First-principles data

According to r2SCAN+rVV10 with HSE06 band edges, a trigonal SiO2(10-10)/rhombohedral Ga2O3(01-12) stack has a ΔE_v (SiO2 relative to Ga2O3) of -0.537 eV and a ΔE_c (SiO2 relative to Ga2O3) of 2.69 eV. As measured, the interface of SiO2 with Ga2O3 has a valence band offset of 0.43 eV (in size, plasma-enhanced ALD SiO2 film, XPS) and a conduction band offset of 2.87 eV (SiO2's edge is the higher, ALD-deposited SiO2 film, from valence offset and gaps, XPS). According to r2SCAN+rVV10 with HSE06 band edges, a hexagonal ZnS(0001)A [4H polytype]/trigonal CaI2(0001) stack has a ΔE_v (ZnS relative to CaI2) of -0.30 eV and a ΔE_c (ZnS relative to CaI2) of -1.14 eV. According to r2SCAN+rVV10 with HSE06 band edges, a monoclinic Nb2O5(111)/cubic CaTe(100) stack has a ΔE_v (Nb2O5 relative to CaTe) of -3.86 eV and a ΔE_c (Nb2O5 relative to CaTe) of -1.78 eV. According to r2SCAN+rVV10 with HSE06 band edges, R-3m RbDyS2(10-11) on Pnnm In4Se3(100) (remark: 4f levels left out) has a ΔE_v (RbDyS2 relative to In4Se3) of -1.20 eV and a ΔE_c (RbDyS2 relative to In4Se3) of 1.32 eV. At the r2SCAN+rVV10 with HSE06 band edges level, a SiO2(101) (P4_12_12)/rhombohedral BiI3(01-12) stack shows a ΔE_v (SiO2 relative to BiI3) of -2.50 eV. At the r2SCAN+rVV10 with HSE06 band edges level, a tetragonal SrO2(001)/trigonal Ge2Sb2Te5(0001) stack shows a ΔE_v (SrO2 relative to Ge2Sb2Te5) of -1.51 eV and a ΔE_c (SrO2 relative to Ge2Sb2Te5) of 2.86 eV. According to HSE06, a cubic AlAs(110)/tetragonal ZnSnAs2(110) stack (remark: not checked against measurements) has a ΔE_v (AlAs relative to ZnSnAs2) of -0.70 eV and a ΔE_c (AlAs relative to ZnSnAs2) of 0.62 eV. According to r2SCAN+rVV10, I-42d MgGeAs2(100) on I-42d MgSiAs2(100), fit 3 (remark: not checked against measurements) has a ΔE_v (MgGeAs2 relative to MgSiAs2) of 0.19 eV and a ΔE_c (MgGeAs2 relative to MgSiAs2) of -0.03 eV. According to r2SCAN+rVV10 with HSE06 band edges, Fm-3m KF(100) on R-3m RbTbS2(10-14) (remark: 4f levels left out) has a ΔE_v (KF relative to RbTbS2) of -4.23 eV and a ΔE_c (KF relative to RbTbS2) of 1.05 eV. According to r2SCAN+rVV10 with HSE06 band edges, a tetragonal WO3(001)/rhombohedral Sb2Te3(0001) stack has a ΔE_v (WO3 relative to Sb2Te3) of -2.53 eV and a ΔE_c (WO3 relative to Sb2Te3) of -1.08 eV. According to r2SCAN+rVV10 with HSE06 band edges, a rhombohedral RbErO2(0001)/CaFe2O4-type SrY2O4(100) stack (remark: 4f levels left out) has a ΔE_v (RbErO2 relative to SrY2O4) of 0.109 eV and a ΔE_c (RbErO2 relative to SrY2O4) of -0.103 eV. At the r2SCAN+rVV10 with HSE06 band edges level, a rhombohedral NaLuS2(0001)/hexagonal MoSe2(0001) stack shows a ΔE_v (NaLuS2 relative to MoSe2) of 0.868 eV and a ΔE_c (NaLuS2 relative to MoSe2) of 2.71 eV. At the r2SCAN+rVV10 with HSE06 band edges level, an ilmenite-type CaSnO3(10-14)/tetragonal AlGaAs2(112) [zincblende (110)] stack shows a ΔE_v (CaSnO3 relative to AlGaAs2) of -3.14 eV and a ΔE_c (CaSnO3 relative to AlGaAs2) of -0.09 eV. At the r2SCAN+rVV10 with HSE06 band edges level, Fm-3m Na2Te(111) on P63mc CdSe(0001)A shows a ΔE_v (Na2Te relative to CdSe) of -0.24 eV and a ΔE_c (Na2Te relative to CdSe) of 1.02 eV. At the r2SCAN+rVV10 with HSE06 band edges level, a cubic Mg3NF3(100)/cubic CsHgF3(100) stack shows a ΔE_v (Mg3NF3 relative to CsHgF3) of 1.34 eV and a ΔE_c (Mg3NF3 relative to CsHgF3) of 4.49 eV. At the r2SCAN+rVV10 with dielectric-dependent hybrid r2SCAN band edges level, a tetragonal ZnSnAs2(100)/cubic Ge(100) stack, coincidence cell 3 (remark: this method missed its lab check) shows a ΔE_v (ZnSnAs2 relative to Ge) of -0.32 eV and a ΔE_c (ZnSnAs2 relative to Ge) of -0.31 eV. According to r2SCAN+rVV10 with HSE06 band edges, I-42d ZnSnP2(110) on P-4m2 AlGaAs2(112) [zincblende (110)], fit 3 (remark: not checked against measurements) has a ΔE_v (ZnSnP2 relative to AlGaAs2) of -0.09 eV and a ΔE_c (ZnSnP2 relative to AlGaAs2) of -0.13 eV. At the r2SCAN+rVV10 with HSE06 band edges level, P21/c Ba3As14(010) on Amm2 BaTiO3(010) shows a ΔE_v (Ba3As14 relative to BaTiO3) of 1.99 eV and a ΔE_c (Ba3As14 relative to BaTiO3) of 0.23 eV. According to r2SCAN+rVV10 with HSE06 band edges, a cubic AlP(100)/rock-salt HoN(100) stack (remark: 4f levels left out) has a ΔE_v (AlP relative to HoN) of -0.0350 eV and a ΔE_c (AlP relative to HoN) of 1.40 eV. According to r2SCAN+rVV10 with HSE06 band edges, an orthorhombic CaTiO3(001)/fluorite ThO2(110) stack has a ΔE_v (CaTiO3 relative to ThO2) of -0.883 eV and a ΔE_c (CaTiO3 relative to ThO2) of -2.99 eV. According to r2SCAN+rVV10 with HSE06 band edges, Pnma SnSe(100) on I41/amd NbBO4(110) has a ΔE_v (SnSe relative to NbBO4) of 3.78 eV and a ΔE_c (SnSe relative to NbBO4) of 0.457 eV. At the r2SCAN+rVV10 with HSE06 band edges level, a tetragonal ZrO2(101)/rhombohedral Sb2Te2Se(0001) stack shows a ΔE_v (ZrO2 relative to Sb2Te2Se) of -3.40 eV and a ΔE_c (ZrO2 relative to Sb2Te2Se) of 2.08 eV. According to r2SCAN+rVV10 with HSE06 band edges, P-43m Cu3NbS4(110) on P-4m2 Ga2AsP(112) [zincblende (110)] has a ΔE_v (Cu3NbS4 relative to Ga2AsP) of -1.03 eV and a ΔE_c (Cu3NbS4 relative to Ga2AsP) of -0.21 eV. According to r2SCAN+rVV10 with HSE06 band edges, F-43m ZnS(100) on Cmc21 Bi2GeO5(110), fit 3 has a ΔE_v (ZnS relative to Bi2GeO5) of 1.11 eV and a ΔE_c (ZnS relative to Bi2GeO5) of 0.985 eV. At the r2SCAN+rVV10 with HSE06 band edges level, R-3m YOF(0001) on P63/mmc BaAgSb(0001) shows a ΔE_v (YOF relative to BaAgSb) of -6.43 eV and a ΔE_c (YOF relative to BaAgSb) of -0.126 eV. According to r2SCAN+rVV10 with HSE06 band edges, Fm-3m KBr(100) on P-4m2 Si3Ge(112) [diamond structure (110)] has a ΔE_v (KBr relative to Si3Ge) of -1.75 eV and a ΔE_c (KBr relative to Si3Ge) of 2.94 eV. According to r2SCAN+rVV10 with HSE06 band edges, a tetragonal AlInP2(100) [zincblende (110)]/c-BN(110) stack has a ΔE_v (AlInP2 relative to BN) of 1.76 eV and a ΔE_c (AlInP2 relative to BN) of -1.84 eV. According to r2SCAN+rVV10 with HSE06 band edges, a trigonal CaMg2Sb2(0001)/cubic AlP(110) stack has a ΔE_v (CaMg2Sb2 relative to AlP) of 1.32 eV and a ΔE_c (CaMg2Sb2 relative to AlP) of 0.23 eV. At the r2SCAN+rVV10 with HSE06 band edges level, an orthorhombic BaSiO3(001)/TiO2(101) (P4_2/mnm) stack shows a ΔE_v (BaSiO3 relative to TiO2) of -1.62 eV and a ΔE_c (BaSiO3 relative to TiO2) of 1.47 eV. According to r2SCAN+rVV10 with HSE06 band edges, P-3m1 BaMg2P2(10-11) on Pm-3m SrZrO3(100) has a ΔE_v (BaMg2P2 relative to SrZrO3) of 2.81 eV and a ΔE_c (BaMg2P2 relative to SrZrO3) of -0.278 eV. At the r2SCAN+rVV10 with HSE06 band edges level, a tetragonal SrO2(001)/trigonal CaMg2N2(10-11) stack shows a ΔE_v (SrO2 relative to CaMg2N2) of -2.44 eV and a ΔE_c (SrO2 relative to CaMg2N2) of -1.04 eV. At the r2SCAN+rVV10 with HSE06 band edges level, a perovskite LaRhO3(100)/cubic SiGe(110) stack shows a ΔE_v (LaRhO3 relative to SiGe) of -1.27 eV and a ΔE_c (LaRhO3 relative to SiGe) of -0.13 eV.